- Ga3 S1 Te4 Y8 in R-3m, No. 166: r2SCAN+rVV10 theoretical band gap 0.00 eV
- titanium niobium sulfide TiNbS4 in P2/m, No. 10: r2SCAN+rVV10 reflectance (450 nm) 20 %, reflectance (550 nm) 38 %, reflectance (633 nm) 45 %, reflectance (650 nm) 45 %